Computed values

Ca2Ir2ZnSn3 (space group Cm) by r2SCAN meta-GGA => perceptual lightness L* 73, color coordinate a* 1, colour coordinate b* 4, metric chroma C*ab 4
PtBe12 (space group I4/mmm) by r2SCAN meta-GGA => perceptual lightness L* 72, color coordinate a* 3, colour coordinate b* 1, metric chroma C*ab 3
Cr3Mn (space group P4/mmm, tetragonal) by r2SCAN meta-GGA => perceptual lightness L* 71, color coordinate a* 2, colour coordinate b* -3, metric chroma C*ab 4
Ba4CrTa3O12 (space group Im-3m, cubic) by r2SCAN+U => perceptual lightness L* 33, color coordinate a* -10, colour coordinate b* -10, metric chroma C*ab 14